Computed values

Compound & Symmetry & Functional & Remark & Result \\
\hline
Cl6 Cs2 Hg1 Sn1 & R-3, no. 148 & r2SCAN & - & unit-cell volume (hexagonal axes) 962.6 Å³; number of atoms in the cell 30; volume per atom 32.09 Å³ \\
Al4 Co1 Mn1 O8 & F-43m, no. 216 & PBEsol & not the ground state & cell volume 539.2 Å³; number of formula units Z 4 \\
Ta4WCr & P4/mmm & r2SCAN & - & cell volume (6 atoms) 99.35 Å³ \\
Al1 O3 Y1 & P3m1, no. 156 & SevenNet-0 (machine-learned potential) & - & conventional cell volume 64.23 Å³; number of formula units Z 1 \\
NiRhZnIn & Pmmm & r2SCAN & - & cell volume V 56.96 Å³; number of atoms in the cell 4 \\
ordered Mg0.5Zn0.5GeO3 & R3, no. 146 & MACE-MPA-0 (machine-learned potential) & - & unit-cell volume (hexagonal axes) 306.3 Å³; number of atoms in the cell 30 \\
Ga2Al6P6BiSb & Cm & r2SCAN & - & unit-cell volume (32 atoms) 726.4 Å³ \\
Cl3 Cs2 I1 Pb1 & I4mm, no. 107 & LDA & - & conventional cell volume (Z = 2) 532.4 Å³ \\
B1 Be1 Zr1 & P-6m2, no. 187 & r2SCAN & - & cell volume V (Z = 1) 35.25 Å³; volume per atom 11.75 Å³ \\
ordered Zr0.5Hf0.5O2 & I41/a, no. 88 & MACE-MPA-0 (machine-learned potential) & - & conventional cell volume (24 atoms) 277.0 Å³ \\
Ge2 Mo3 & I4/mmm, no. 139 & r2SCAN & - & volume of the unit cell 152.9 Å³; number of formula units Z 2 \\
thortveitite-type Cd2V2O7 & - & SCAN+rVV10 & - & conventional cell volume (Z = 2) 306.6 Å³; volume per atom 13.94 Å³ \\
Au2 Hg1 S2 Se2 Si1 & Fmm2, no. 42 & HSE06 & - & cell volume V (32 atoms) 759.8 Å³ \\
Ag1 F3 Ni1 & I4/mcm, no. 140 & r2SCAN & - & volume of the conventional unit cell 239.8 Å³; number of formula units Z 4 \\
Cd2 Ni3 W1 & P4/mmm, no. 123 & PBEsol & - & unit cell volume (6 atoms) 83.15 Å³; volume per atom 13.86 Å³ \\
F1 O2 Y1 & P-421m, no. 113 & r2SCAN+rVV10 & - & unit cell volume (Z = 2) 90.80 Å³; volume per atom 11.35 Å³ \\
ordered TiMo0.5W0.5Ge2Si2 & C222, no. 21 & optPBE-vdW & - & unit cell volume (24 atoms) 362.1 Å³ \\
Fe2 K1 P2 & I4/mmm, no. 139 & PBEsol & - & unit cell volume (Z = 2) 174.0 Å³ \\
AuAsTe & C2/c & r2SCAN & - & cell volume V (24 atoms) 629.0 Å³ \\
Al5 N6 Y1 & P3m1, no. 156 & PET-OMat-S (machine-learned potential) & - & volume of the conventional unit cell 141.1 Å³; number of formula units Z 1; volume per atom 11.76 Å³ \\
In1 Ni6 Y12 & Im-3, no. 204 & r2SCAN & - & unit-cell volume (Z = 2) 921.9 Å³; volume per atom 24.26 Å³ \\
ordered Ge0.5Si0.5O2 & P321, no. 150 & SevenNet-l3i5 (machine-learned potential) & - & cell volume 206.7 Å³; number of atoms in the cell 12; volume per atom 17.23 Å³ \\
Ag1 Au2 Zn1 & P4/mmm, no. 123 & WC & - & unit cell volume (Z = 1) 65.04 Å³ \\
LaIr3 & R-3m & vdW-DF3-opt2 & - & cell volume (hexagonal axes, Z = 9) 664.6 Å³ \\
Hg1 Pt3 S4 & P21/c, no. 14 & r2SCAN+rVV10 & - & volume of the unit cell (16 atoms) 314.1 Å³ \\
SnSb4Se7 & P-3m1 & BEEF-vdW & - & unit cell volume (12 atoms) 356.0 Å³ \\
Cr1 Cs2 I6 In1 & Fm-3m, no. 225 & r2SCAN & - & cell volume V (40 atoms) 1711 Å³ \\
CsRb2Bi & F-43m & r2SCAN+rVV10 & - & unit cell volume (Z = 4) 743.8 Å³ \\
Mo7 Nb1 & P4/mmm, no. 123 & MACE-MPA-0 (machine-learned potential) & - & unit cell volume (Z = 1) 127.8 Å³ \\
S2 Y3 & R-3m, no. 166 & r2SCAN & - & cell volume (hexagonal axes) 361.9 Å³; number of atoms in the cell 15; volume per atom 24.13 Å³ \\
Rh2 Sb1 Y5 & I4/mcm, no. 140 & r2SCAN & - & unit cell volume 806.7 Å³; number of atoms in the cell 32 \\
Al6 As5 Sb1 & P3m1, no. 156 & GFN1-xTB (tight binding) & - & conventional cell volume 267.1 Å³; number of formula units Z 1 \\